Simulation summary

LaYNiS5 in C2/m, no spin / r2SCAN+rVV10 / volumetric mass density 4.57 g/cc / crystal binding energy relative to isolated atoms 5.22 eV atom⁻¹ / electronic density of states at the Fermi level N(E_F) 0.327 per eV per atom
Mn-Cu-Co-Sn compound MnCuCo₄Sn₂ in P4/mmm, tetragonal, SL with (m, n) = (1, 1) / HSE03 (remark: doubtful: it relaxed to a cell whose proportions differ from the given one's by over 8%) / density of states N(E) averaged over approximately E_F ± 0.4 eV 0.373 states/eV per atom / spin polarization near the Fermi level -35.13 % / largest local magnetic moment (spin contribution) 4.109 μB
Ca₂Bi₂Se₅ (calcium bismuth selenide) in P-3m1, trigonal, 300 K / r2SCAN+rVV10 / phonon thermal conductivity (κ_ph) 2.4 W/m-K / lattice thermal conductivity κ_l in the absence of isotopic disorder 2.4 W/m-K / lattice contribution to the thermal conductivity with 100 nm grains 1.7 W/m-K / lattice contribution to the thermal diffusivity 1.7 mm²/s / constant-volume volumetric heat capacity ρc_v 1.44 MJ/(m³ K) / heat-capacity-weighted anharmonic phonon linewidth as a percentage of frequency 1.9
Tl₂Cd₃F₈ (thallium cadmium fluoride) in C2/m, monoclinic / HSE06 / computed energy band gap 4.3 eV
Ca₃S₂Se in P-3m1, trigonal, n-type carriers / r2SCAN + SOC / maximum power factor divided by relaxation time at 300 K 11 ×10¹⁰ W/(m K² s) / maximum power factor divided by relaxation time at 600 K 30 ×10¹⁰ W/(m K² s) / maximum power factor divided by relaxation time at 900 K 54 ×10¹⁰ W/(m K² s)
AsGa₂Hf₄Ni₄Sb in I-4, tetragonal / r²SCAN / highest Γ-point phonon frequency without LO–TO splitting 258 1/cm
Ca-Bi compound Ca₂Bi in I4/mmm, tetragonal, n-type carriers / r2SCAN + SOC (remark: The undoped crystal's own electrons and holes change the coefficient by 10 μV/K or more up to 10¹⁹ per cm³ at 300 K, up to 10²⁰ at 600 K and up to 10²⁰ at 900 K, and the second set's often at heavier doping and lower temperature too. Those values hang on the gap, and on giving electrons and holes the same relaxation time. r2SCAN usually makes a gap too narrow. HSE06 gives these bands a gap of 0.44 eV) / maximum power factor divided by relaxation time at 300 K 6.7 ×10¹⁰ W/(m K² s) / maximum power factor divided by relaxation time at 600 K 12 ×10¹⁰ W/(m K² s) / maximum power factor divided by relaxation time at 900 K 18 ×10¹⁰ W/(m K² s)
Ba₄Ge₂Se₃Te₅ in P1, triclinic / HSE06 / computed energy band gap 1.5 eV
Y-Mn-Ni compound YMnNi₄ in F-43m, cubic / r²SCAN / net spin moment 0.9 μB/atom
AuIn₂PuO₈ (gold indium plutonium oxide) in C2/m, monoclinic / r²SCAN / ΔE to next VB (same spin) 0.11 eV
PuMn2Si2 in I4/mmm / r²SCAN / imaginary part of the interband dielectric function at 3 eV 12 / imaginary part of the interband dielectric function at 5 eV 8.5
Sr-Pd-Zn compound SrPdZn₁₁ in C2/m, monoclinic / r²SCAN / spectral width of the hyperbolic regime 0.00 eV / average imaginary part of the interband relative permittivity (800–2500 nm) 55
ZrNiPt6 in C2/m / r2SCAN + SOC / spin contribution to the magnetization 0.10 T
Br₆ILiNa₂ in P1, triclinic / r2SCAN+rVV10 / m_e* (DOS) 5.6 mₑ / conduction-band effective DOS at 300 K 3.3e+20 per cm³ / energy of the next conduction band above the lowest one 0.09 eV / valence-band hole effective mass 1.8 mₑ / hole density-of-states effective mass 2.0 mₑ / valence band effective density of states N_v at 300 K 6.9e+19 per cm³
SrP (strontium phosphide) in P-62m, hexagonal / r²SCAN / n_o 2.410 / refractive index n_c (E ∥ c) 2.896
Pb(001) on top of TiSi₂(001) (C49 type) / r2SCAN+rVV10 / interfacial work of separation 1.21 J/m^2 / W_ad (capped at 2γ_metal) 0.93 J/m^2 / contact angle 0 ° / interlayer distance at the interface 2.31 angstrom
CrTiF₆ (chromium titanium fluoride) in C2/m, monoclinic / r2SCAN + SOC / spin contribution to the magnetization 0.44 T
OsGe in P213, (221) surface / r²SCAN (remark: may be polar) / E_surf 1.8 J/m^2
Ta11Ni4H15 in C2 / a learned potential, on a structure that the potential relaxed and DFT didn't / volume after relaxation with a machine-learning interatomic potential instead of DFT 9.10 Å3/atom / E_f (MLIP energy and geometry, not DFT-relaxed) -0.119 eV atom⁻¹ / energy relative to competing phases from a machine-learning potential, on a geometry optimized with the potential but not with DFT 71 meV atom⁻¹
ClMn₂O₄P in Pna2₁, orthorhombic / r2SCAN+U / heat of formation -2.3 eV atom⁻¹
IrBiSb in P21/c / r2SCAN with spin-orbit coupling / r2SCAN+SOC band gap 0.10 eV
Y2NiRh2Si3 in Amm2 / r²SCAN / cell volume per atom 17 Å3/atom
NbWMo2 in Immm / r²SCAN / average Nb Bader charge 0.70 e / average W Bader charge -0.43 e / average Mo Bader charge -0.13 e
LuGaO₃ (lutetium gallium oxide) in C2/m, monoclinic / PBEsol / heat of formation -2.7 eV atom⁻¹